* TlBiS$_2$ (thallium bismuth disulfide) [R$\bar{3}$m, #166]: HSE06 + SOC undoped Seebeck coefficient α at 300 K (scattering rate ∝ DOS) -92 μV/K, undoped Seebeck coefficient α at 600 K (scattering rate ∝ DOS) -66 μV/K, undoped Seebeck coefficient α at 900 K (scattering rate ∝ DOS) -58 μV/K
* P1 Pt5 Tl1 [P4/mmm, #123]: r²SCAN, from the optical spectrum ω$_p$,intra 3.54 eV
* majindeite (Mg$_2$Mo$_3$O$_8$): r²SCAN+U specific heat (300 K) 0.504 J g⁻¹ K⁻¹
* H2 I4 Tl1 [P1, #1]: r²SCAN+rVV10 convex hull distance ΔE$_{hull}$ 58 meV per atom, atomisation energy per atom 2.00 eV atom⁻¹, density ρ 4.70 g cm⁻³, ΔH$_f$ (incl. SOC) -0.142 eV atom⁻¹
* ScVIr2Sb2 [I-42d]: DFT-r2SCAN incompressibility 161 GPa
* Ag2 Ga1 Zn1 [Imm2, #44]: DFT-r2SCAN energy width ΔE of the hyperbolic window 0.00 eV, average interband contribution to Im(ε) in the 800–2500 nm range 32
* CuAu-type In$_{0.5}$Ga$_{0.5}$As, vacancy on the Ga sublattice adjacent to a S substitutional on As, alloy with ordered site occupancy: DFT-HSE06 (remark: S_As–v_Ga(0) may not be converged; v_Ga can rearrange into a lower defect) association energy for Fermi energy at the valence band edge (energy released on pairing) 0.87 eV, association energy for neutral pair from neutral constituents (energy released on pairing) 1.50 eV
* LiSr2InB4O10 [P21/c]: DFT-r2SCAN lithium electric field gradient (V$_{zz}$) -0.069 ×10²¹ V/m², quadrupole asymmetry parameter for lithium 0.51, magnitude of the Li quadrupole coupling constant 0.066 MHz, maximum lithium nuclear quadrupole resonance (NQR) frequency 0.035 MHz, indium electric field gradient (V$_{zz}$) -5.22 ×10²¹ V/m², quadrupole asymmetry parameter for indium 0.67